At the r2SCAN+U level, the magnesium titanium oxide MgTi<sub>2</sub>O<sub>4</sub> (space group Imm2) shows a total magnetic moment of 0.00 μB per formula unit.

At the MS-B86bl level, FeNi5 (space group P-62m) (remark: another spin order may be lower) shows a total magnetic moment of 6.24 μB per formula unit.

According to DFT (PBEsol), PbO-type FeTe (remark: other calculations of this phase find no net moment) has a total magnetic moment of 2.02 μB per formula unit.

At the r2SCAN meta-GGA level, the neodymium manganese silicide NdMnSi (space group P4/nmm) (remark: 4f moments left out) shows a total magnetic moment of 0.00 μB per formula unit.